Simulation summary

TlCu2Te2 [I4/mmm, no. 139]
functional: r²SCAN
density: 7.79 g/cm³
energy above competing phases: -36 meV/atom
cohesive energy: 3.08 eV/atom
states at Fermi level: 0.33 per eV per atom